Calculated properties

According to r2SCAN, Sr$_6$As$_2$PAt$_3$ (space group C2/m, no. 12) has a unit cell volume of 888.6 Å³ and a number of atoms in the cell of 24. At the MACE-MPA-0 (machine-learned potential) level, Y$_2$Au$_3$Si (space group Pmm2, no. 25) shows a unit cell volume of 128.0 Å³, a number of formula units Z of 1 and a volume per atom of 21.33 Å³. According to r2SCAN, Mg$_2$CuAu$_4$ (space group I4/mmm, no. 139) has a unit cell volume of 247.6 Å³ and a number of formula units Z of 2. According to PBE+D3(BJ), WS$_2$ (space group P6$_3$/mmc, no. 194) has a cell volume V of 104.5 Å³ and a number of formula units Z of 2. According to r2SCAN, Sn$_4$CSi$_3$ (space group Pmm2, no. 25) has a cell volume of 192.6 Å³, a number of atoms in the cell of 8 and a volume per atom of 24.07 Å³. According to r2SCAN, Ni$_3$Cu$_3$Te (space group C2/m, no. 12) has a cell volume V of 781.8 Å³ and a number of atoms in the cell of 56. At the r2SCAN level, NaGdCu2P2 (space group P-3m1) shows a conventional cell volume of 108.3 Å³, a number of atoms in the cell of 6 and a volume per atom of 18.05 Å³. According to r2SCAN, ScNbAl$_2$ (space group P4/mmm, no. 123) has a cell volume (Z = 1) of 70.72 Å³. At the PBEsol level, HfSiC$_2$ (space group P3m1, no. 156) shows a unit cell volume (Z = 2) of 103.6 Å³ and a volume per atom of 12.95 Å³. At the r2SCAN level, Na4Sr2SiP4 (space group Cc) shows a volume of the conventional unit cell (Z = 4) of 1081 Å³. According to EAM (force field), Cu3Ni (space group Fm-3m) has a unit cell volume (Z = 4) of 198.3 Å³. At the PBEsol level, Mg$_2$SnS$_4$ (space group I$\bar{4}$2m, no. 121) shows a unit cell volume of 348.5 Å³ and a number of atoms in the cell of 14. According to r2SCAN+SOC, AgCuIn$_2$Bi$_2$ (space group F222, no. 22) has a unit-cell volume of 573.7 Å³ and a number of atoms in the cell of 24. At the MACE-MPA-0 (machine-learned potential) level, Fe$_2$Pt$_2$Pd$_5$ (space group C2/m, no. 12) shows a cell volume V (18 atoms) of 267.6 Å³ and a volume per atom of 14.87 Å³. At the r2SCAN level, NbW$_7$ (space group P4/mmm, no. 123) shows a cell volume of 129.0 Å³, a number of formula units Z of 1 and a volume per atom of 16.12 Å³. At the LDA level, wurtzite MgSe (space group P6$_3$mc, no. 186) shows a unit cell volume (Z = 2) of 103.4 Å³ and a volume per atom of 25.85 Å³.